formula; space group; functional; result
CdTe; P6₃/mmc; LDA+SOC; unit-cell volume (Z = 2) 106.7 Å³
Cd₄ZnTe₅; I4̄m2; LC-ωPBE; "unit-cell volume 644.5 Å³; number of atoms in the cell 20; volume per atom 32.22 Å³"
PbSnSeTe; Pmm2; MS2; "unit-cell volume 239.5 Å³; number of atoms in the cell 8"
NbRu₄CuAl₄; Amm2; MACE-MPA-0 (machine-learned potential); unit-cell volume (Z = 2) 282.0 Å³
Na₃HCl₂; P3̄m1; r²SCAN; "unit-cell volume 118.3 Å³; number of atoms in the cell 6; volume per atom 19.72 Å³"
GeV₃C₃Sn; Amm2; PBEsol; "unit-cell volume 231.0 Å³; number of formula units Z 2; volume per atom 14.44 Å³"
Sc4TiO8; C2/m; HSE06; "unit-cell volume 316.0 Å³; number of formula units Z 2"
W₆ZnSiTe₆; P6̄; PET-OMAD-S (machine-learned potential); unit-cell volume (Z = 1) 311.5 Å³
HfPtGa; P63/mmc; PBE; "unit-cell volume 103.2 Å³; number of atoms in the cell 6; volume per atom 17.20 Å³"
KNa₂AsO₄; I4̄2m; HSE06; "unit-cell volume (Z = 2) 244.2 Å³; volume per atom 15.26 Å³"
SnAs₂Se₄; R3̄m; r2SCAN+rVV10; "unit-cell volume (hexagonal axes) 503.2 Å³; number of atoms in the cell 21; volume per atom 23.96 Å³"
Sr₂CaAu₂; P4/mbm; r²SCAN; "unit-cell volume 306.0 Å³; number of atoms in the cell 10; volume per atom 30.60 Å³"
Ti₃O; P3̄1c; r2SCAN+rVV10; "unit-cell volume 214.4 Å³; number of atoms in the cell 16"
SrBiO3; P21/c; PBEsol; "unit-cell volume 307.6 Å³; number of formula units Z 4"
Ba₂YbTaO₆; Fm3̄m; r2SCAN+rVV10; "unit-cell volume 586.8 Å³; number of atoms in the cell 40"
FeIn₄Si₅; P6₃/mmc; r²SCAN; "unit-cell volume (20 atoms) 395.2 Å³; volume per atom 19.76 Å³"